Computed values

Y3ONS2 (C2/m, No. 12) was studied in r²SCAN, where its C46 equals 4.7 GPa.
Within PBEsol, NiAuBi3 (P21/m, No. 11) (+4.5% shear strain between [010] and [001]) is found to have an average DOS within approximately ±0.2 eV of the Fermi level of 0.447 states/eV per atom, an elastic strain energy of 1.697 meV per atom and a shear stress τ of 0.550 GPa.
Within PBEsol, Cs2SeO4 (Fmmm, No. 69) is found to have a calculated bandgap energy of 0.00 eV.
monolayer MoS2 supported on Au(110) was studied in r²SCAN+rVV10, where its unrelaxed work of adhesion equals 0.773 J m-2, its vertical separation dz at the interface equals 2.47 angstrom, its work function Φ of the contact equals 5.03 eV and its change in vacuum level upon adsorption of the 2D material equals -0.319 eV.
Within r²SCAN, CsY(SeO3)2 (Pa-3, No. 205) is found to have a calculated bandgap energy of 4.61 eV.
Sc2Ni3Zn (P63/mmc) was studied in r²SCAN, where its Zn quadrupolar asymmetry parameter ηQ equals 0.00, its magnitude of CQ(Zn) equals 13.1 MHz and its highest-frequency Zn NQR line equals 3.94 MHz.
An oxygen monovacancy (V_O) in rhombohedral YOF was studied in HSE06 (remark: further charges may be stable), where its double acceptor level (-2/-1) above Ev equals 6.25 eV and its double acceptor level (-2/-1) below Ec equals 0.40 eV.
Within PBEsol, Cs2AgBiCl6 double perovskite (Fm-3m) is found to have an enthalpy of formation of -1.39 eV per atom.
face-centered cubic Au(111)/orthorhombic Ba2ZnSb2(010) was studied in r²SCAN+rVV10 (remark: this method failed a lab check: work of separation), where its work of separation W_sep equals 1.24 J m-2.
Within r²SCAN, wurtzite-derived Zn3WN4 is found to have an electron Fröhlich coupling constant of 1.05, an electron polaron binding energy of 71 meV, an electron polaron effective mass of 1.0 m_e, a Fröhlich electron-phonon coupling parameter for holes of 1.36, a stabilisation energy of the hole polaron of 92 meV and a h⁺ polaron eff. mass of 1.8 m_e.
C20H15Br2NO (P-1, No. 2) was studied in r²SCAN+rVV10, where its magnitude of CQ(N) equals 2.73 MHz and its highest-frequency N NQR line equals 2.72 MHz.
Li(H2SeO3)(HSeO3) (Pc) was studied in r²SCAN, where its ⟨V_Bader⟩(Li) equals 3.1 Å³, its ⟨V_Bader⟩(H) equals 1.4 Å³, its ⟨V_Bader⟩(Se) equals 14.6 Å³ and its ⟨V_Bader⟩(O) equals 15.5 Å³.
FeH2P2O7 (C2/c, No. 15) (at 300 K) was studied in r²SCAN+U, where its median free path of the heat carriers equals 19 nm and its median vg of heat-carrying phonons equals 3.0 km/s.
MnRh2Al4 (P4/mmm, No. 123) was studied in r²SCAN, where its c33 equals 215.7 GPa, its c44 equals 95.58 GPa, its largest atomic spin magnetic moment equals 3.285 μ_B, its Poisson's ratio from the Hill-averaged bulk and shear moduli equals 0.304, its polycrystalline P-wave velocity equals 6.090 km/s and its polycrystalline transverse sound velocity equals 3.231 km/s.
BiRhF6 (R-3, No. 148) was studied in r²SCAN, where its hull distance equals 53 meV per atom, its cohesive energy Ec equals 3.78 eV per atom, its theoretical density equals 6.00 g/cc and its spin-orbit-corrected formation energy per atom equals -2.087 eV per atom.
Within optB88-vdW, HfTi2GeC4 (P3m1) is found to have an electron band mass of 0.49 m_e.
Within r²SCAN, TaNi6Al (P4/mmm, No. 123) is found to have a Ni–Al nearest-neighbor distance of 2.50 angstrom, a closest Ni–Ni contact distance of 2.50 angstrom and a Ta–Ni nearest-neighbor distance of 2.54 angstrom.
NiCrF6 (R-3) was studied in r²SCAN+U shifted to the HSE06 gap, where its ordinary refractive index at 589 nm equals 1.81 and its c-axis refractive index at 589 nm equals 1.83.
C6H5FN2 (P-1, No. 2) was studied in DSH, where its calculated bandgap energy equals 6.31 eV.
Within r²SCAN+U+rVV10, ZnCo2Cl6 (C2/c, No. 15) is found to have a hull distance of 62 meV per atom and a theoretical density of 2.98 g/cc.
Cs3Y3HfS8 (R-3m, No. 166) was studied in r²SCAN+rVV10 shifted to the HSE06 gap, where its E_onset (direct absorption, α = 1/μm) equals 3.45 eV, its calculated offset of the absorption onset above the band gap equals 0.65 eV, its E_onset (direct absorption, α = 10/μm) equals 3.75 eV, its absorption coefficient at 589 nm from direct transitions equals 0.00 per μm and its ideal solar cell efficiency for a 0.5 μm thick absorber with direct absorption only equals 1.7 %.
Hf2Ni3Au (P4mm, No. 99) was studied in r²SCAN, where its DOS(EF) (with SOC) equals 0.38 per eV per atom.
YTi2Mn3 (P4/mmm, No. 123) was studied in PBEsol+DMFT, where its largest screened d-shell local moment in the paramagnetic phase equals 2.618 μ_B and its max. d-shell μ_inst equals 3.074 μ_B.
Within r²SCAN+D3, MgCu2 Laves phase is found to have an enthalpy of formation of -0.12 eV per atom. When it is measured, the formation enthalpy is -33.55 kJ/mol, or -0.1159 eV/atom (298 K).
CuCrHfS4 (P21/m, No. 11) was studied in r²SCAN, where its magnitude of CQ(Cr) equals 2.72 MHz, its highest-frequency Cr NQR line equals 1.36 MHz, its hafnium electric field gradient (Vzz) equals -5.71 ×10²¹ V/m², its Hf quadrupolar asymmetry parameter ηQ equals 0.07, its magnitude of CQ(Hf) equals 465 MHz and its highest-frequency Hf NQR line equals 99.6 MHz.
P4O9 (R-3c) was studied in r²SCAN+rVV10, where its atomic volume equals 12.3 Å³/atom.
Ba3In2Ga4 (P3m1, No. 156) was studied in r²SCAN, where its ρλ product along the least favorable axis equals 197 ×10⁻¹⁶ Ω m² and its transport spin polarisation equals 2 %.
Within r²SCAN+rVV10, C6H2Cl3OTl (20-1) (C2/c, No. 15) (outermost layer Cl, subsurface TlHOCl, from the bulk band edges) is found to have a valence band maximum below the vacuum level of 5.09 eV.
Within r²SCAN+rVV10, K2Pu2SnS6 (C2/m, No. 12) is found to have a hole effective mass along the a axis of 1.3 m_e and an effective mass of holes in the b direction of 17 m_e.
ScSn5 (Cmmm, No. 65) was studied in r²SCAN, where its average Bader charge of Sc equals 1.42 e and its average Bader charge of Sn equals -0.28 e.
TmFe6Ga6 (Immm, No. 71) was studied in r²SCAN, where its shear modulus of elasticity equals 72.8 GPa, its Young's modulus equals 184 GPa, its Poisson's ratio (μ) equals 0.26, its theoretical density equals 8.38 g/cc, its inverse volume compressibility equals 130 GPa and its elastic anisotropy (universal index) equals 0.39.
Cd2SbAs2Cl (C2/c, No. 15) was studied in r²SCAN+rVV10, where its bulk modulus B0 equals 33 GPa.